Computed values

## tetragonal Al<sub>2</sub>FeMnPd<sub>2</sub>Ti<sub>2</sub> (space group P-4m2)
PBEsol+DMFT results
electronic heat capacity coefficient γ: 22.448 mJ/(mol K²)

## monoclinic CoO<sub>6</sub>ScSr<sub>2</sub> (space group C2/m)
r2SCAN+U results
energy above hull: 46 meV/atom
states at Fermi level: 0.28 per eV per atom
unenhanced Sommerfeld coefficient: 6.7 mJ/(mol K²)
density: 5.23 g/cm³

## tetragonal Al<sub>4</sub>CoNi<sub>2</sub>Pt (space group P4mm)
PBEsol+DMFT results
electronic heat capacity coefficient γ: 15.832 mJ/(mol K²)

## monoclinic RhSSn (space group P2<sub>1</sub>/c)
r²SCAN results
vibrational entropy (50 K): 6.3 J/(mol K)
vibrational entropy (100 K): 25.2 J/(mol K)
vibrational entropy (200 K): 60.9 J/(mol K)
vibrational entropy (298 K): 87.0 J/(mol K)
vibrational entropy (600 K): 136.8 J/(mol K)
vibrational entropy (1000 K): 174.6 J/(mol K)

## 8H hexagonal perovskite Ba<sub>2</sub>CrO<sub>6</sub>Ta
r2SCAN+U results
vibrational entropy (50 K): 16 J/(mol K)
vibrational entropy (100 K): 59 J/(mol K)
vibrational entropy (200 K): 148 J/(mol K)
vibrational entropy (298 K): 220 J/(mol K)
vibrational entropy (600 K): 374 J/(mol K)
vibrational entropy (1000 K): 496 J/(mol K)

## Sc4SeBr6 (space group Pbam)
r2SCAN+rVV10 results
energy above hull: 14 meV/atom
cohesive energy: 4.38 eV/atom
states at Fermi level: 0.39 per eV per atom
unenhanced Sommerfeld coefficient: 10.1 mJ/(mol K²)
density: 3.95 g/cm³

## FeCoSi (space group Pnma)
PBEsol+DMFT results
electronic heat capacity coefficient γ: 38.73 mJ/(mol K²)

## MnAu6Ga2 (space group C2/c)
r²SCAN results
energy above hull: 68 meV/atom
cohesive energy: 3.41 eV/atom
states at Fermi level: 0.30 per eV per atom
unenhanced Sommerfeld coefficient: 6.39 mJ/(mol K²)
density: 14.46 g/cm³
formation energy with spin-orbit coupling: -0.146 eV/atom

## monoclinic As<sub>2</sub>Au<sub>5</sub>Ti<sub>2</sub> (space group P2<sub>1</sub>/m)
PET-MAD, harmonic, on a structure that the potential relaxed and DFT didn't results
ratio of the lowest phonon gap's upper edge to its lower (1 if there is no gap) by a learned potential: 1
zero-point energy by a learned potential: 24.1 meV per atom
vibrational entropy at 298 K by a learned potential: 371.7 J/(mol K)

## rock-salt scandium phosphide (ScP) (space group Fm-3m)
r²SCAN results
mean linear thermal expansion coefficient at 300 K: 9.488 10⁻⁶/K
mean Grüneisen parameter at 300 K: 1.496
heat capacity at constant pressure at 300 K: 44.84 J/(mol K)
entropy at 298.15 K: 46.28 J/(mol K)

## hexagonal PRuY (space group P-62m)
r²SCAN results
energy above hull: 66 meV/atom
cohesive energy: 5.78 eV/atom
states at Fermi level: 0.27 per eV per atom
unenhanced Sommerfeld coefficient: 1.92 mJ/(mol K²)
density: 7.20 g/cm³

## hexagonal C<sub>3</sub>GaTi<sub>2</sub>Zr<sub>2</sub> (space group P6<sub>3</sub>/mmc)
r²SCAN results
energy above hull: 42 meV/atom
cohesive energy: 6.70 eV/atom
states at Fermi level: 0.20 per eV per atom
unenhanced Sommerfeld coefficient: 3.68 mJ/(mol K²)
density: 5.88 g/cm³

## Ba8La4Cu12O27 (space group C2/m)
r²SCAN results
energy above hull: 5 meV/atom
cohesive energy: 5.09 eV/atom
states at Fermi level: 0.20 per eV per atom
unenhanced Sommerfeld coefficient: 24.0 mJ/(mol K²)
density: 6.54 g/cm³

## Mg4NiPtIn2 (space group P-6m2)
r²SCAN results
energy above hull: 27 meV/atom
cohesive energy: 3.13 eV/atom
states at Fermi level: 0.35 per eV per atom
unenhanced Sommerfeld coefficient: 6.64 mJ/(mol K²)
density: 6.33 g/cm³
formation energy with spin-orbit coupling: -0.382 eV/atom

## monoclinic CoCu<sub>2</sub>La<sub>2</sub> (space group C2/m)
r²SCAN results
energy above hull: 92 meV/atom
cohesive energy: 4.13 eV/atom
states at Fermi level: 0.61 per eV per atom
unenhanced Sommerfeld coefficient: 7.15 mJ/(mol K²)
density: 6.94 g/cm³

## C8H4CuN2O4 (space group Pnma)
r2SCAN+rVV10 results
isochoric heat capacity (50 K): 46 J/(mol K)
isochoric heat capacity (100 K): 97 J/(mol K)
isochoric heat capacity (200 K): 162 J/(mol K)
isochoric heat capacity (298 K): 215 J/(mol K)
isochoric heat capacity (600 K): 329 J/(mol K)
isochoric heat capacity (1000 K): 395 J/(mol K)